DFT results

crystal & space group & theory & remark & result \\
\hline
lanthanum titanium oxide La$_3$TiO & Pm$\bar{3}$m, no. 221 & GGA-PBEsol & - & conventional cell volume (Z = 1) 122.7 Å³ \\
In$_2$Se$_3$ (indium(III) selenide) & Cm, no. 8 & r²SCAN+rVV10 & - & conventional cell volume 1372 Å³; number of formula units Z 10 \\
barium lead zirconium oxide BaPbZr$_2$O$_6$ & Cmcm, no. 63 & GGA-PBE & - & conventional cell volume 592.1 Å³; number of formula units Z 4 \\
manganese aluminum germanide Mn$_2$Al$_2$Ge & P$\bar{3}$m1, no. 164 & HSE & doubtful & conventional cell volume (5 atoms) 86.18 Å³ \\
tantalum niobium vanadium nitride TaNbV$_{25}$N$_{27}$ & P$\bar{6}$m2, no. 187 & r²SCAN & - & conventional cell volume (54 atoms) 468.7 Å³; volume per atom 8.680 Å³ \\
Pd$_3$Sn$_4$ intermetallic & R$\bar{3}$m, no. 166 & vdW-DF2 & - & conventional cell volume (hexagonal axes, 21 atoms) 516.8 Å³ \\
LuOF (lutetium oxyfluoride) & R$\bar{3}$m, no. 166 & DFT-LDA & - & conventional cell volume (hexagonal axes, Z = 6) 212.6 Å³; volume per atom 11.81 Å³ \\
CH$_3$N$_5$OZn & Pbcm, no. 57 & r²SCAN+rVV10 & - & conventional cell volume 421.1 Å³; number of atoms in the cell 44 \\
Mn$_2$(BF$_4$)F$_3$ & C2, no. 5 & r²SCAN+U+rVV10 & - & conventional cell volume (20 atoms) 248.4 Å³ \\
cesium silver gold antimonide CsAgAuSb & P3$_2$12, no. 153 & HSE & - & conventional cell volume (Z = 3) 557.0 Å³ \\
cubic yttrium oxide & - & r²SCAN & - & conventional cell volume (Z = 16) 1194 Å³ \\
Sb$_6$O$_{11}$ & P1, no. 1 & r²SCAN+D3 & - & conventional cell volume (Z = 1) 236.6 Å³ \\